According to r²SCAN+rVV10, Mg2CdSeS2 in Cmc21 has a highest phonon frequency of 402 cm-1, a highest longitudinal phonon frequency at gamma of 402 cm-1, a mean phonon frequency of 207 cm-1, a Debye temperature of the mean phonon frequency of 396 K, a widest phonon gap of 8 cm-1 and a zero point energy of 38.4 meV/atom.
According to r²SCAN+rVV10, KF·2H2O in Pmc21 has a highest phonon frequency of 3602 cm-1, a highest longitudinal phonon frequency at gamma of 3602 cm-1, a mean phonon frequency of 981 cm-1, a Debye temperature of the mean phonon frequency of 1882 K, a widest phonon gap of 1676 cm-1 and a zero point energy of 182.5 meV/atom.